Calculated properties

compound	space group	case	experiment	theory	result
montebrasite (LiAl(PO<sub>4</sub>)(OH))	-	at 300 kelvin	-	DFT-r2SCAN	κ<sub>L</sub> ∥ a (within one 100 nm grain) 6.7 W m-1 K-1; lattice thermal conductivity κ<sub>L</sub> of an individual 100 nm crystallite along the b axis 8.2 W m-1 K-1; lattice contribution to the thermal conductivity along c within one grain of size 100 nm 6.0 W m-1 K-1
silicon ditelluride	P2<sub>1</sub>/c	-	SiTe2 (CdI2 type, P-3m1): density 4.39 g/cm³ (pycnometry)	r²SCAN+rVV10	E<sub>hull</sub> 0.0 meV per atom; cohesive energy (E<sub>coh</sub>) 3.36 eV per atom; volumetric mass density 4.79 g/cm^3; energy of formation including the spin-orbit interaction -0.075 eV per atom